We ran r²SCAN+U+rVV10 on the potassium manganese chloride K$_{2}$Mn$_{3}$Cl$_{8}$ [C2/m] (temperature: 300 K) and found that its 50% thermal conductivity accumulation frequency is 33 1/cm and its 90% thermal conductivity accumulation frequency is 95 1/cm.